| Formula | Space group | Method | Result |
|---|---|---|---|
| RuB | I41md | r²SCAN | cell volume V 80.96 Å³; number of formula units Z 4; volume per atom 10.12 Å³ |
| ordered Nb$_{0.5}$Ta$_{0.5}$Al$_3$ | No. 123 | PET-MAD-S 1.6 (machine-learned potential) | volume of the conventional unit cell (8 atoms) 125.5 Å³ |
| SnCN$_2$ | No. 166 | WC | unit cell volume (hexagonal axes) 194.5 Å³; number of formula units Z 3; volume per atom 16.21 Å³ |
| NbSiC2 | P3m1 | SevenNet-l3i5 (machine-learned potential) | unit cell volume (Z = 4) 197.7 Å³; volume per atom 12.36 Å³ |
| Co$_5$NbMg$_2$B$_2$ | No. 127 | r²SCAN | volume of the unit cell (20 atoms) 223.2 Å³ |
| Zr4Mn6InGa | P-3m1 | r²SCAN | cell volume (12 atoms) 213.8 Å³; volume per atom 17.82 Å³ |
| ordered GaTe$_{0.5}$S$_{0.5}$ | No. 160 | OFR2 | cell volume V (hexagonal axes) 256.9 Å³; number of atoms in the cell 12 |
| W$_3$Ta$_3$C$_5$ | No. 8 | PBEsol | volume of the conventional unit cell 249.5 Å³; number of formula units Z 2 |
| ZrZnCu$_2$S$_4$ | No. 31 | PBEsol | volume of the conventional unit cell (Z = 2) 310.4 Å³ |
| Mg10AlBi | C2 | PBE | cell volume V (Z = 2) 550.4 Å³ |
| InAg$_2$SbSe$_4$ | No. 22 | r²SCAN | unit cell volume (32 atoms) 738.9 Å³ |
| SrZn2GaSi | I4mm | PBEsol | unit cell volume 189.3 Å³; number of formula units Z 2 |